First-principles data

Q: What does r2SCAN give for aluminum dissolved at low concentration in Bi2 F2 O1 Sr2 Ti2 (space group I4/mmm, no. 139) (remark: it replaces O; with a chemical potential of -5.67 eV for the replaced atom)?
A: The heat of solution from its element is 0.81 eV.

Q: What does r2SCAN give for a dilute P solute in Mn2CoGe (space group Imm2) (remark: it replaces Ge; with a chemical potential of -0.23 eV for the replaced atom)?
A: The heat of solution from its element is -0.32 eV.